1. half-Heusler LaPdBi: vdW-DF3-opt2 volume of the unit cell (Z = 4) 327.8 Å³
2. TiBr$_{2}$ in #225: CHGNet 0.3.0 (machine-learned potential) volume of the unit cell (Z = 4) 303.7 Å³
3. RbBiTi$_{2}$O$_{6}$ in #38: DFT-LDA volume of the unit cell (Z = 2) 240.0 Å³
4. Ni(AsF$_{6}$)$_{2}$ in #2: r2SCAN+U+rVV10 volume of the unit cell (Z = 1) 173.4 Å³
5. Ru4UB in P6/mmm, #191: MACE-MPA-0 (machine-learned potential) volume of the unit cell (Z = 2) 180.9 Å³
6. Sr$_{3}$BeN$_{2}$O in #123: DFT (PBEsol) volume of the unit cell (Z = 1) 117.5 Å³
7. GaAlP$_{2}$ in #115: DFT (PBEsol) volume of the unit cell 81.15 Å³, number of formula units Z 1
8. Ir$_{3}$SbS$_{4}$ in #9: r2SCAN+rVV10 volume of the unit cell (Z = 4) 540.2 Å³
9. Na$_{2}$Ti$_{4}$O$_{9}$ in #12: r2SCAN meta-GGA volume of the unit cell (30 atoms) 348.6 Å³, volume per atom 11.62 Å³
10. YHfPt2In in P42/mnm: r2SCAN meta-GGA volume of the unit cell 406.8 Å³, number of formula units Z 4, volume per atom 20.34 Å³
11. MoRu4Ni3 in Pmm2: r2SCAN meta-GGA volume of the unit cell 101.7 Å³, number of atoms in the cell 8, volume per atom 12.72 Å³
12. BaSrZn$_{2}$In$_{2}$ in #8: HSE06 hybrid DFT volume of the unit cell (12 atoms) 344.9 Å³
13. MgZrPtZn in #216: r2SCAN meta-GGA volume of the unit cell 274.9 Å³, number of atoms in the cell 16, volume per atom 17.18 Å³
14. AgCuAl$_{2}$ in #160: revTPSS volume of the unit cell (hexagonal axes) 177.0 Å³, number of formula units Z 3, volume per atom 14.75 Å³
15. Mg$_{4}$CdZnO$_{6}$ in #12: r2SCAN+D3(BJ)-ATM volume of the unit cell (24 atoms) 238.6 Å³, volume per atom 9.941 Å³
16. MgLaAuGa in #216: r2SCAN meta-GGA volume of the unit cell (16 atoms) 364.4 Å³
17. Ta2Cr2TiC5 in I4/mmm: SevenNet-l3i5 (machine-learned potential) volume of the unit cell 202.9 Å³, number of formula units Z 2, volume per atom 10.15 Å³
18. Gd$_{6}$CoTe$_{2}$ in #189: MACE-MPA-0 (machine-learned potential) volume of the unit cell 243.5 Å³, number of atoms in the cell 9, volume per atom 27.06 Å³
19. MgGeTe$_{2}$ in #166: r2SCAN-L volume of the unit cell (hexagonal axes, 12 atoms) 321.6 Å³, volume per atom 26.80 Å³
20. HfTaV$_{2}$O$_{8}$ in #12: DFT (PBEsol) volume of the unit cell 263.5 Å³, number of atoms in the cell 24, volume per atom 10.98 Å³
21. Sc3Rh3Ge2Si in P-62m: r2SCAN meta-GGA volume of the unit cell 144.6 Å³, number of atoms in the cell 9
22. PrRhO3 in Pnma: r2SCAN meta-GGA volume of the unit cell 247.0 Å³, number of formula units Z 4
23. AlThF$_{7}$ in #19: r2SCAN meta-GGA volume of the unit cell (Z = 4) 498.2 Å³, volume per atom 13.84 Å³
24. Ca$_{6}$As$_{3}$P in #14: r2SCAN+rVV10 volume of the unit cell 573.2 Å³, number of formula units Z 2
25. MgGa$_{2}$Te$_{4}$ in #111: PET-OMat-S (machine-learned potential) volume of the unit cell (7 atoms) 233.1 Å³
26. B2 ScAg in #221: PET-OMAD-S (machine-learned potential) volume of the unit cell (Z = 1) 38.62 Å³, volume per atom 19.31 Å³
27. Ba$_{2}$Sr$_{8}$In in #12: r2SCAN meta-GGA volume of the unit cell 1165 Å³, number of atoms in the cell 22
28. HfP$_{2}$S$_{6}$ in #43: MACE-MPA-0 (machine-learned potential) volume of the unit cell (72 atoms) 2052 Å³
29. HfTa$_{6}$Mo$_{5}$ in #71: r2SCAN meta-GGA volume of the unit cell (24 atoms) 411.4 Å³
30. Mo3Sb7 in Im-3m: PBE0 volume of the unit cell (40 atoms) 868.4 Å³
31. TaMoIr$_{2}$Co$_{4}$ in #65: DFT (PBEsol) volume of the unit cell 199.0 Å³, number of formula units Z 2
32. w-InN: DFT (PBEsol) volume of the unit cell (4 atoms) 61.58 Å³